Simulation summary

compound & symmetry & theory & orientation-averaged linear thermal expansion coefficient α$_L$(300 K) [×10⁻⁶ K⁻¹] & Grüneisen coefficient at a temperature of 300 K & constant-pressure heat capacity at 300 K [J/(mol K)] & absolute entropy at 298.15 K [J/(mol K)] \\
\hline
ordered Zr$_{0.75}$Ti$_{0.25}$N & Pm$\bar{3}$m & DFT (PBEsol) & 6.465 & 1.820 & 39.90 & 37.02 \\